orthorhombic Cr$_3$N$_4$Nb$_4$W (Amm2) / PBEsol+DMFT / Sommerfeld constant 11.06 mJ/(mol K²)